Q: What does r2SCAN meta-GGA give for Y3SbO3 (C2/m, monoclinic)?
A: The frequency of the highest polar LO mode is 590 cm-1.

Q: What does r²SCAN+U and HSE06 give for La2CuFeO6 (P21/c, monoclinic)?
A: The frequency of the highest polar LO mode is 626 cm-1.

Task: estimate the r²SCAN and r²SCAN+rVV10 result for BaIn2Te4 (P4/nbm, tetragonal).
Answer: frequency of the highest polar LO mode 195 cm-1

Task: estimate the r²SCAN and HSE06 result for InRuF6 (R-3, rhombohedral).
Answer: frequency of the highest polar LO mode 624 cm-1

Task: estimate the r²SCAN and r²SCAN+rVV10 result for C4H6FKN2O6S (P-1, triclinic).
Answer: frequency of the highest polar LO mode 3639 cm-1

When CuBr (F-43m) is measured, the zone-centre LO phonon is 170 cm⁻¹ (zincblende, 40 K).
Task: estimate the r2SCAN meta-GGA result for zinc-blende CuBr.
Answer: frequency of the highest polar LO mode 158 cm-1

Q: What does r²SCAN and r²SCAN+rVV10 give for Mg3CdSe4 (P-43m)?
A: The frequency of the highest polar LO mode is 333 cm-1.

Task: estimate the r²SCAN and r²SCAN+rVV10 result for InPSeS3 (P1).
Answer: frequency of the highest polar LO mode 569 cm-1